## ZnAs<sub>2</sub> (P-3m1)
PBEsol results
cell volume (3 atoms): 55.30 Å³